Simulation summary

Calculations on non-crystalline indium zinc gallium oxide (In$_{0.53}$Zn$_{0.28}$Ga$_{0.19}$O$_{1.36}$) with r2SCAN (remark: a learned potential made the glass) yield an ε(0) of 15.184.